{"formula": "vanadium aluminum carbide MAX phase", "case": "dilute Ga impurity", "xc": "r2SCAN meta-GGA", "remark": "it replaces Al; with a chemical potential of -0.67 eV for the replaced atom", "heat of solution from its element [eV]": -0.63}